DFT results

GGA-PBEsol predicts that the (010) surface of USi [Pnma] (5.2 Å film) has an average nearest-neighbour interatomic distance of 2.468 Å, a film thickness (nucleus to nucleus) of 3.823 Å and a smallest interatomic separation of 2.401 Å.
r2SCAN meta-GGA gives Mn2B [Fddd] (+3.6% shear strain between [001] and [100]) an average nearest-neighbour interatomic distance of 2.094 Å, a distance from manganese to the closest atom in its first coordination shell of 2.104 Å and a longest Mn–neighbour distance in the first coordination sphere of 2.697 Å.
GGA-PBEsol predicts that the (100) surface plane of Fe2Ge2Y [I4/mmm] (7.9 Å thick layer) has an average nearest-neighbour interatomic distance of 2.430 Å, a film thickness (nucleus to nucleus) of 6.561 Å and a smallest interatomic separation of 2.310 Å.
GGA-PBEsol gives the (001) surface plane of C3Nb2Ta2Ti2 [C2/m] (21.7 Å thick layer) an average nearest-neighbour interatomic distance of 2.123 Å, a film thickness (nucleus to nucleus) of 19.41 Å and a smallest interatomic separation of 2.084 Å.
GGA-PBEsol predicts that Al8CoFeTi2 [I4/mmm] (using the Mn2FeCoAl8 cell parameters) has an average nearest-neighbour interatomic distance of 2.523 Å and an average distance from the Ti site to its 8 nearest neighbors of 2.635 Å.
r2SCAN+D3(BJ) predicts that a freestanding sheet of Te2Ti [R-3m] (2-layer slab) has an average nearest-neighbour interatomic distance of 2.765 Å, a separation of the outermost nuclei along the surface normal of 10.32 Å and a mean interlayer spacing ⟨d⟩ of 6.887 Å.
r2SCAN meta-GGA gives the (100) surface plane of Al5Pd2Zr [I4/mmm] (10.2 Å thick layer) an average nearest-neighbour interatomic distance of 2.591 Å, a film thickness (nucleus to nucleus) of 8.307 Å and a smallest interatomic separation of 2.476 Å.
GGA-PBEsol predicts that Ge2S3TeZn2 [Cm] (using the Ge2Sn2S3Te cell parameters) has an average nearest-neighbour interatomic distance of 2.409 Å and an average distance from the Zn site to its 6 nearest neighbors of 2.718 Å.
r2SCAN meta-GGA gives the (11-20) surface plane of Al5Co2Ni2Ru [Cm] (6.1 Å thick layer) an average nearest-neighbour interatomic distance of 2.456 Å, a film thickness (nucleus to nucleus) of 4.186 Å and a smallest interatomic separation of 2.405 Å.
r2SCAN meta-GGA gives Ag3Ni2Zr [P6/mmm] (using the ZrNi2Zn3 cell parameters) an average nearest-neighbour interatomic distance of 2.514 Å and an average distance from the Ag site to its 8 nearest neighbors of 2.457 Å.
r2SCAN meta-GGA predicts that the (110) surface plane of In4NiSr [Cmcm] (8.6 Å thick layer) has an average nearest-neighbour interatomic distance of 2.783 Å, a film thickness (nucleus to nucleus) of 7.661 Å and a smallest interatomic separation of 2.569 Å.
r2SCAN meta-GGA predicts that NbO [Pm-3m] (+2.25% shear strain between [001] and [110]) has an average nearest-neighbour interatomic distance of 2.109 Å, a distance from niobium to the closest atom in its first coordination shell of 2.109 Å and a longest Nb–neighbour distance in the first coordination sphere of 2.109 Å.
GGA-PBEsol predicts that KNdO2 [R-3m] (using the RbNdO2 cell parameters) has an average nearest-neighbour interatomic distance of 2.514 Å and an average distance from the K site to its 6 nearest neighbors of 2.906 Å.
GGA-PBEsol gives a (110) thin film of Hf2RhZn (≈9 Å thick, Rh → Au substitution at the outermost Rh sites) an average nearest-neighbour interatomic distance of 2.785 Å, a separation of the outermost nuclei along the surface normal of 7.530 Å and a distance from a substituted site to the nearest host atom in the film of 2.842 Å.
HSE06 hybrid DFT gives Al5AsGaN5 [P1] (+2.4% biaxial (001) strain at constant perpendicular cell length) an average nearest-neighbour interatomic distance of 1.972 Å, a distance from nitrogen to the closest atom in its first coordination shell of 1.924 Å and a longest N–neighbour distance in the first coordination sphere of 2.096 Å.
GGA-PBEsol predicts that AlN2P [P-4m2] (using the AlBN2 cell parameters) has an average nearest-neighbour interatomic distance of 1.699 Å and an average distance from the P site to its 4 nearest neighbors of 1.682 Å.
r2SCAN meta-GGA predicts that AlNiZn [P42/mmc] (using the NiZnGa cell parameters) has an average nearest-neighbour interatomic distance of 2.438 Å and an average distance from the Al site to its 10 nearest neighbors of 2.662 Å.
GGA-PBEsol gives FeAu3 [Pmmn] (on the lattice of TaAu3) an average nearest-neighbour interatomic distance of 2.791 Å and an average distance from the Fe site to its 12 nearest neighbors of 2.877 Å.
GGA-PBEsol predicts that the (110) surface plane of inverse Heusler CoMn2Sb (8.3 Å thick layer) (remark: doubtful) has an average nearest-neighbour interatomic distance of 2.466 Å, a film thickness (nucleus to nucleus) of 8.051 Å and a smallest interatomic separation of 2.409 Å.
rVV10 gives CdSnS2 [Pmc21] (on the lattice of PbSnS2) an average nearest-neighbour interatomic distance of 2.619 Å and an average distance from the Cd site to its 3 nearest neighbors of 2.595 Å.
r2SCAN+D3(BJ) gives a sheet of PtPd2Te3Se3 [R3] (1 layer) an average nearest-neighbour interatomic distance of 2.584 Å, a separation of the outermost nuclei along the surface normal of 2.732 Å and a lattice parameter a of 6.625 Å.
GGA-PBEsol gives Co5Cr [Cmmm] (using the CrRh5 cell parameters) an average nearest-neighbour interatomic distance of 2.572 Å and an average distance from the Co site to its 12 nearest neighbors of 2.652 Å.
HSE06 hybrid DFT predicts that the (010) surface plane of Li3Ni2O6Sb [C2/m] (13.4 Å thick layer) has an average nearest-neighbour interatomic distance of 2.002 Å, a film thickness (nucleus to nucleus) of 11.68 Å and a smallest interatomic separation of 1.938 Å.
GGA-PBEsol gives a (100) film of SrScIn (about 7 Å thick (on the ordered crystal's own axes), with Al for the outermost In) an average nearest-neighbour interatomic distance of 2.996 Å, a separation of the outermost nuclei along the surface normal of 4.613 Å and a distance from a substituted site to the nearest host atom in the film of 2.752 Å.